Calculated properties

Sc5Co2RhIn2 (P4/mbm) was studied in r2SCAN, where its unit cell volume equals 376.4 Å³, its number of formula units Z equals 2 and its volume per atom equals 18.82 Å³.
Within r2SCAN, Sr4In2Zn6Sn3Ge5 (Fmm2) is found to have a unit-cell volume of 1850 Å³ and a number of atoms in the cell of 80.
MnCoF6 (R-3) was studied in CHGNet 0.3.0 (machine-learned potential), where its cell volume (hexagonal axes) equals 301.9 Å³ and its number of formula units Z equals 3.
CdAg2GeS4 (I-4, No. 82) was studied in PET-OMat-S (machine-learned potential), where its unit-cell volume equals 378.6 Å³, its number of formula units Z equals 2 and its volume per atom equals 23.66 Å³.
Within r2SCAN, Sn2MgS3 (P-3m1, No. 164) is found to have a cell volume V of 134.4 Å³ and a number of atoms in the cell of 6.
Within r2SCAN, GaSrK3 (P-3m1, No. 164) is found to have a volume of the conventional unit cell of 561.5 Å³ and a number of atoms in the cell of 10.
Cu3As (Pm-3m) was studied in PBEsol, where its unit cell volume (4 atoms) equals 91.41 Å³.
GaZnPdCa (R3m, No. 160) was studied in r2SCAN, where its conventional cell volume (hexagonal axes, 12 atoms) equals 248.5 Å³ and its volume per atom equals 20.71 Å³.
trigonal barium silicide was studied in PBEsol, where its cell volume (3 atoms) equals 73.31 Å³.
CdHgSeTe (Pmm2, No. 25) was studied in PET-OMAD-S (machine-learned potential), where its volume of the unit cell equals 125.6 Å³, its number of formula units Z equals 1 and its volume per atom equals 31.39 Å³.
Within r²SCAN+rVV10, K2TeBr2Cl4 (I4/m, No. 87) is found to have a cell volume V of 531.9 Å³, a number of formula units Z of 2 and a volume per atom of 29.55 Å³.
Within SCAN+rVV10, ZrNiAl (P63/mmc) is found to have a unit cell volume of 93.42 Å³ and a number of atoms in the cell of 6.
SiBO3Cl (P-1, No. 2) was studied in r2SCAN, where its unit cell volume equals 209.3 Å³ and its number of atoms in the cell equals 12.
Heusler InPd2Mg was studied in HISS, where its unit cell volume equals 265.9 Å³, its number of atoms in the cell equals 16 and its volume per atom equals 16.62 Å³.
rock-salt ZrN (Fm-3m) was studied in SevenNet-l3i5 (machine-learned potential), where its conventional cell volume equals 98.26 Å³ and its number of formula units Z equals 4.
Within r2SCAN, ZrSc3MgN5 (Cm, No. 8) is found to have a cell volume (20 atoms) of 228.2 Å³.